First-principles data

double perovskite Sr₂InNbO₆ in No. 14, strontium-site dysprosium (DySr)
functional: HSE
remark: 4f levels left out
donor level (0/1+) above E_v: 4.44 eV
donor level (0/1+) below E_c: 0.84 eV

HfZrCr3Mo in R3m
functional: r²SCAN
formation energy: 0.08 eV per atom

P3121 IrGe4(0001) on R3m MoS2(0001)
functional: r2SCAN+rVV10
shortest interatomic distance across the interface: 2.40 angstrom

AgCuHgGeS4 in Ama2, on the lattice of AgCuHgGeSe4
functional: r²SCAN
remark: doubtful: a control may not isolate what it is meant to, or may not be quite as described
density of states N(E) averaged over approximately E_F ± 0.4 eV: 0.395 states/eV per atom

YNi₂P₂ in No. 139
functional: r²SCAN
volume-normalized absorption cross section of a small nanosphere in water (400–700 nm): 16 μm²/μm³
volume-normalized absorption cross section of a small nanosphere in water (700–1350 nm): 6.0 μm²/μm³

RbZnP in No. 187, (112̄0) face, t_film = 6.1 Å
functional: HSE
calculated direct gap E_g,dir: 1.753 eV

a-Si₅₉N₄₁ (ρ = 2.867 g/cm³)
functional: r2SCAN+rVV10
remark: a learned potential made the glass; this method failed its lab check; its conductivities tend to be low
Allen–Feldman thermal conductivity κ_AF at T = 100 K: 0.471 W m⁻¹ K⁻¹
Allen–Feldman thermal conductivity κ_AF at T = 150 K: 0.710 W m⁻¹ K⁻¹
Allen–Feldman thermal conductivity κ_AF at T = 200 K: 0.873 W m⁻¹ K⁻¹
Allen–Feldman thermal conductivity κ_AF at T = 250 K: 0.982 W m⁻¹ K⁻¹
Allen–Feldman thermal conductivity κ_AF at T = 400 K: 1.15 W m⁻¹ K⁻¹
Allen–Feldman thermal conductivity κ_AF at T = 500 K: 1.20 W m⁻¹ K⁻¹

Be₃AlPSe₃ in No. 160, (112̄0) face
functional: r²SCAN
E_vac − E_VBM: 5.96 eV

Ho₇Au₂Te₂ in No. 12
functional: r²SCAN
net non-4f spin moment including spin–orbit interaction: 1.04 μB per formula unit

Nb₃Fe₈Al in No. 160
functional: r²SCAN
electric field gradient V_zz at Al: -0.08 ×10²¹ V/m²
aluminum electric field gradient (EFG) asymmetry parameter: 0.00
absolute value of the nuclear quadrupole coupling constant of aluminum: 0.300 MHz
Al NQR frequency ν_NQR (highest line): 0.090 MHz

Hf₄NbMoN₆ in No. 38
functional: rev-vdW-DF2
density of states N(E) averaged over approximately E_F ± 0.4 eV: 0.323 states/eV per atom

RuGa₂(010) [Fddd] covered by As₂O₅(110) [P2₁2₁2₁]
functional: r2SCAN+rVV10
work per unit area to separate the interface into two free surfaces: 2.27 J/m^2
shortest interatomic distance across the interface: 1.85 angstrom
interface dipole potential: 1.02 eV